Formula & Symmetry & System & Theory & Cleavage energy [J/m²] \\
\hline
Bi3Se4 & R-3m & freestanding sheet, 1 layer & PBE+D3(BJ) & 0.39 \\
Ni2Cl3Br & C2/m & sheet, 2 layers & DFT-LDA & 0.16 \\